Within r2SCAN meta-GGA, Ca2Pd3AgSn4 (P-4m2) is found to have a Poisson ratio of 0.42, a density of 7.18 g/cm³ and a hydrostatic bulk modulus of 78.1 GPa.